First-principles data

TPSS predicts that Cs4SnPb3Br12 in I4/m (remark: doubtful: it includes the strain energy of another functional's geometry) has an enthalpy of mixing ΔH_mix from the P4/mbm end members CsPbBr3 and CsSnBr3 of 0.914 meV per atom.